compound & symmetry & system & functional & remark & result \\
\hline
Pb0.867Ag0.133Te & Fm-3m & random alloy & r2SCAN+rVV10 & - & mixing energy per atom (ΔE_mix) 36.4 meV/atom; alloy interaction parameter 0.631 eV per shared site; net spin magnetic moment per atom 0.00 μB per atom; crystallographic density D_x 8.14 g/cc; excess volume over the linear Vegard interpolation between end members 0.2 % \\
YRh3P & I4mm & - & PBEsol & without LO-TO splitting & maximum zone-center phonon frequency (no LO-TO splitting) 470 cm⁻¹ \\
Nb3AlB4 & Pmmm & - & r2SCAN & - & Im ε_inter at ħω = 0.5 eV 41; Im ε_inter at ħω = 0.75 eV 36; Im ε_inter at ħω = 1 eV 28; Im ε_inter at ħω = 1.25 eV 20; Im ε_inter at ħω = 1.5 eV 23; Im ε_inter at ħω = 2 eV 21 \\
cubic Sc3InN(111)/tetragonal cobalt distannide (100) junction & - & - & r2SCAN+rVV10 & - & work of separation W_sep 1.99 J/m^2; shortest interfacial contact distance 2.85 Å; junction contact potential -0.40 eV \\
orthorhombic Y3TaO7(100)/cubic gallium antimonide (110) junction & - & - & r2SCAN+rVV10 & - & work of separation W_sep 0.77 J/m^2; shortest interfacial contact distance 1.92 Å; interface dipole -2.30 eV \\
Mg7Mn5O12 & P3m1 & - & r2SCAN+U & - & energy separation to the next valence band of the same spin 0.01 eV \\
TaW & Fd-3m & - & r2SCAN & - & reflectance at 450 nm 52 %; reflectance at 550 nm 54 %; reflectance at 633 nm 56 %; reflectance at 650 nm 56 % \\
Sr2CoTaO6 & Fm-3m & - & GW (G0W0 from r2SCAN) & - & QP weight at the VBM 0.70; renormalisation factor Z at the conduction-band minimum 0.71 \\